DFT results

CrRh2O4 in Fd-3m, cubic by LDA (remark: doubtful) => cell volume V 583.7 Å³, number of formula units Z 8
Y2RhSi2 in C2/m by r2SCAN => unit cell volume (20 atoms) 392.6 Å³, volume per atom 19.63 Å³
Hf2CuAs4 in P-4m2 by r2SCAN => unit cell volume 127.6 Å³, number of atoms in the cell 7, volume per atom 18.23 Å³
Pd4Ga3Sb in P21, monoclinic by r2SCAN => volume of the unit cell 256.8 Å³, number of atoms in the cell 16